At the PET-OMat-S (machine-learned potential) level, Mo6Sn2O [Fm-3m] shows a lowest optical phonon at the zone centre (negative if imaginary) of 104.4 cm⁻¹. At the r²SCAN level, RhTe2 [R-3m] shows a width of the hyperbolic range of photon energy of 0.00 eV, a chroma C* of 3, a lightness L* of 73, a redness a* of -1, a yellowness b* of -2 and a least plasma energy over polarisations of 2.60 eV. At the PBEsol level, Al1 Ga2 In1 P4 [C2/m, monoclinic] (lattice parameters set to InGa2AlAs4 values) shows a density of states within about 0.2 eV of the Fermi level of 0.396 states/eV per atom. At the r²SCAN + spin-orbit coupling level, FeP4 [C2221] (remark: The undoped crystal's own electrons and holes change the coefficient by 10 μV/K or more up to 10¹⁸ per cm³ at 900 K, and the second set's often at heavier doping and lower temperature too. Those values hang on the gap, and on giving electrons and holes the same relaxation time. r2SCAN usually makes a gap too narrow. HSE06 gives these bands a gap of 1.81 eV) shows a undoped conductivity over relaxation time (600 K) of 0.00026 ×10¹⁸ per Ω m s and a undoped conductivity over relaxation time (900 K) of 0.018 ×10¹⁸ per Ω m s.